Calculated properties

ScTaN2O (Fmmm) by r2SCAN -> unit cell volume 468.3 Å³, number of formula units Z 8, volume per atom 11.71 Å³